First-principles data

Al2 Cu1 Ir1 (space group Fm-3m); vdW-DF3-opt2; lowest optical-branch frequency at the BZ center (negative for an imaginary mode): 116.9 cm⁻¹
Ga3AlBP5 (space group Imm2); GFN1-xTB (tight binding); lowest optical-branch frequency at the BZ center (negative for an imaginary mode): 68.66 cm⁻¹
Mg3ZnSn2O8 (space group P-3m1); rigid-ion Morse (force field); lowest optical-branch frequency at the BZ center (negative for an imaginary mode): -149.8 cm⁻¹
Ba1 Cu1 Ir2 (space group R3m), -3.6% (0001) biaxial strain; PET-OMat-S (machine-learned potential); lowest optical-branch frequency at the BZ center (negative for an imaginary mode): 61.97 cm⁻¹